We ran r2SCAN+rVV10 on non-crystalline Sb₀.₄₄S₀.₅₆ (remark: a learned potential made the glass) and found that its phonon entropy at 300 K is 4.56 k_B per atom and its ZPVE is 30.9 meV per atom. We ran PBEsol+DMFT on Ir₄Rh₄Zn₄Al₃Ga (P4̄2m, #111) and found that its electronic specific-heat coefficient γ is 9.73 mJ/(mol K²). We ran r2SCAN on HfNiAl₄ (Cmcm, #63) and found that its E above hull is 93 meV per atom, its cohesive energy of the solid is 4.68 eV atom⁻¹, its Fermi-level density of states is 0.29 per eV per atom, its bare Sommerfeld coefficient is 4.14 mJ/(mol K²), its mass density is 6.12 g/cc and its formation enthalpy with spin-orbit coupling is -0.446 eV atom⁻¹. When Co₂Pt₂NiAl₅ (Amm2, #38) (+2.4% uniaxial strain parallel to [010]) is calculated with PBEsol+DMFT, the electronic specific-heat coefficient γ is 14.33 mJ/(mol K²). We ran PBEsol+DMFT on V₃IrN (Pm3̄m, #221) and found that its electronic specific-heat coefficient γ is 11.865 mJ/(mol K²). When Ti₂RuPt (P4/mmm, #123) is calculated with r2SCAN, the E above hull is 103 meV per atom, the cohesive energy of the solid is 6.16 eV atom⁻¹, the Fermi-level density of states is 1.02 per eV per atom, the bare Sommerfeld coefficient is 9.64 mJ/(mol K²), the mass density is 10.82 g/cc and the formation enthalpy with spin-orbit coupling is -0.816 eV atom⁻¹. We ran r2SCAN on Hf₂Ni₃PdAl₂ (P3m1, #156) and found that its E above hull is 17 meV per atom, its cohesive energy of the solid is 5.43 eV atom⁻¹, its Fermi-level density of states is 0.61 per eV per atom, its bare Sommerfeld coefficient is 11.44 mJ/(mol K²), its mass density is 9.67 g/cc and its formation enthalpy with spin-orbit coupling is -0.687 eV atom⁻¹. When Zr2VSe6 (R-3) is calculated with PBEsol+DMFT, the electronic specific-heat coefficient γ is 52.002 mJ/(mol K²). We ran r2SCAN on D019 MoRh3 (P63/mmc) and found that its constant-volume heat capacity at 50 K is 18.8 J/(mol K), its constant-volume heat capacity at 100 K is 58.4 J/(mol K), its constant-volume heat capacity at 200 K is 86.4 J/(mol K), its constant-volume heat capacity at 298 K is 93.2 J/(mol K), its constant-volume heat capacity at 600 K is 98.0 J/(mol K) and its constant-volume heat capacity at 1000 K is 99.2 J/(mol K). We ran PBEsol+DMFT on Ti₄CrN₄ (I4/m, #87) and found that its electronic specific-heat coefficient γ is 14.454 mJ/(mol K²). We ran PBEsol on RbLuSe₂ (R3̄m, #166) and found that its entropy at 298.15 K is 170.80 J/(mol K). We ran r2SCAN+rVV10 on SrCaCuSe₃ (Cmcm, #63) and found that its E above hull is 94 meV per atom, its cohesive energy of the solid is 4.28 eV atom⁻¹, its Fermi-level density of states is 0.66 per eV per atom, its bare Sommerfeld coefficient is 9.36 mJ/(mol K²) and its mass density is 4.84 g/cc.